{"compound": "hexagonal K2SiF6(21-30) surface", "system": "F termination above F, half a plane of F, half a plane of K, half a plane of F, F, KSi and F", "method": "DFT-r2SCAN", "occupied surface-state level above the bulk VBM [eV]": 0.78, "energy of the lowest unoccupied surface state below the CBM [eV]": 0.72, "average surface stress (fxx + fyy)/2 (positive in tension) [N/m]": -0.1}
{"compound": "ilmenite-type NiTiO3(01-12) surface", "system": "O termination above O and NiTi", "method": "r²SCAN+U", "occupied surface-state level above the bulk VBM [eV]": 0.28, "average surface stress (fxx + fyy)/2 (positive in tension) [N/m]": 0.0}
{"compound": "SrPdWO6(11-20) surface", "space_group": "P312", "system": "O termination above O", "method": "DFT-r2SCAN", "occupied surface-state level above the bulk VBM [eV]": 0.11, "energy of the lowest unoccupied surface state below the CBM [eV]": 1.28, "average surface stress (fxx + fyy)/2 (positive in tension) [N/m]": -0.1}
{"compound": "pseudobrookite Ga2TiO5(011) surface", "system": "half a plane of O termination above GaTiO", "method": "DFT-r2SCAN", "occupied surface-state level above the bulk VBM [eV]": 0.25, "average surface stress (fxx + fyy)/2 (positive in tension) [N/m]": 2.7}
{"compound": "ZnO(10-10) surface", "space_group": "P6_3mc", "system": "ZnO termination above Zn2O2", "method": "DFT-r2SCAN", "occupied surface-state level above the bulk VBM [eV]": 0.66, "average surface stress (fxx + fyy)/2 (positive in tension) [N/m]": -1.2}
{"compound": "pyroxmangite (MnSiO3)", "system": "(01-1) slab, O (out of MnSiO4) termination above Mn, O, MnSiO3 (out of MnSiO4), O, MnSi, MnO2, 2 O, MnSi2O2, O, MnO3 and MnSi2", "method": "r²SCAN+U", "occupied surface-state level above the bulk VBM [eV]": 0.35, "average surface stress (fxx + fyy)/2 (positive in tension) [N/m]": 1.3}